DFT (r2SCAN) predicts that trigonal BaThCuZnSi$_{2}$ in P3m1, #156 has an atomic volume of 23.3 Å^3/atom. DFT (r2SCAN) gives monoclinic Cu$_{2}$ZnSiSeS$_{3}$ in Cm, #8 (at 600 K) a Λ$_{median}$ of heat-carrying phonons of 69 nm, a thermal-conductivity-weighted median phonon group velocity of 2.8 km/s and a thermal-conductivity-weighted median phonon lifetime of 25 ps.